Crystal & Space group & Case & Theory & Result \\
\hline
rock salt MgSe & - & zinc replacing magnesium (Zn$_\text{Mg}$), optimal growth conditions for forming the defect & r2SCAN with HSE06 band edges & formation energy with the Fermi level at midgap 0.77 eV \\
CePaTe$_4$ & Imm2 & - & r2SCAN+rVV10 & spin polarization of the current -39 % \\
Cu$_2$AsPO$_7$ & Cm & - & r²SCAN & effective hole mass along a direction 2° from the a axis 2.0 m₀; valence-band hole effective mass at an angle of 2° to the reciprocal axis c* 49 m₀ \\
hexagonal Hf (0001) covered by hexagonal Sr (0001) & - & - & r2SCAN+rVV10 & work of interfacial separation 1.86 J m-2; d$_{min}$ (film–substrate) 3.32 Å; contact potential difference Φ(Sr) − Φ(Hf) -1.75 eV \\